Within DFT-r2SCAN, NaZn3(H2AsO4)(AsO4)2 (C2/c) is found to have a r2SCAN gap without the coupling of 3.25 eV.

Within DFT-r2SCAN, intermetallic NiIr2Pt (I-4m2) is found to have a mean spins with what they induce (Ni) of 1.06 μB.

Within r²SCAN+rVV10, EuHAt (P4/nmm) is found to have an energy above hull of 0.0 meV/atom, a density of 7.62 g/cm³ and a formation energy with spin-orbit coupling of -1.132 eV/atom.

Within DFT-r2SCAN, SrIn(BF4)F2 (P1) (remark: signs depend on the cell's orientation) is found to have a second-harmonic coefficient (d11) of 2.06 pm/V, a second-harmonic coefficient (d16) of -1.61 pm/V, a second-harmonic coefficient (d33) of 1.44 pm/V, a second-harmonic coefficient (d14) of 0.61 pm/V, a second-harmonic coefficient (d13) of 0.49 pm/V and a second-harmonic coefficient (d31) of -0.42 pm/V.